Calculated properties

## Na4Dy3TmSe8 (R-3m, no. 166)
r2SCAN+rVV10 results
ΔHf: -2.0 eV/atom

## orthorhombic Ba2In2O5, O 1s core level
HSE06 results
BE relative to the VBM: 526.84 eV